Simulation summary

With HSE06+BSE, we obtain for InGaTa2O8 in Cm a binding energy Eb of the lowest-energy direct exciton of 1.292 eV, an energy of the first bright exciton of 5.104 eV and a refractive index at λ = 589 nm from the Bethe–Salpeter equation of 2.027.
Calculations on MoCl3 in P-31c, no. 163 with r²SCAN+U+rVV10 yield an E_form of -1.31 eV per atom. Measurements on MoCl3 (phase not stated) find a formation enthalpy of -392.9 kJ/mol (298 K).
With r²SCAN+SOC, we obtain for RbSi in P-43n a spin-splitting energy ΔE (VB) of 0.00 meV and a CB spin splitting of 0.00 meV.
Calculations on TaS3 in P2_1/m, no. 11 with r²SCAN+rVV10 yield a bare intraband plasma frequency ħω_p of 5.19 eV, a minimum unscreened ħω_p over polarizations of 1.28 eV, a lowest-energy plasmon of 2.93 eV, an above-plasmon transparency window width of 0.00 eV and a solar-weighted absorptance of an optically thick sample of 56 %.
With r²SCAN+rVV10, we obtain for Tl4HfTe4 in R-3 an elastic constant C15 of -1.0 GPa.
With r2SCAN, we obtain for a dilute S solute in HfNi4P2 in P42/mnm (remark: it replaces P; with a chemical potential of -1.81 eV for the replaced atom) a solution energy referenced to the solute's elemental chemical potential of -0.89 eV.
With r²SCAN+rVV10, we obtain for Ti2AlN (0001) (P6_3/mmc) grown on Gd2O3 (110) (Ia-3) a smallest cross-interface atomic separation of 1.94 Å and an interface dipole of 3.35 eV.
With r²SCAN+SOC, we obtain for holes in layered antiperovskite Li7O2Br3 in I4/mmm a Seebeck coefficient at 900 K and a carrier concentration of 1e+18 cm⁻³ of 843 μV/K, a Seebeck coefficient at 900 K and a carrier concentration of 1e+19 cm⁻³ of 644 μV/K, a Seebeck coefficient at 900 K and a carrier concentration of 1e+20 cm⁻³ of 446 μV/K and a Seebeck coefficient at 900 K and a carrier concentration of 1e+21 cm⁻³ of 251 μV/K.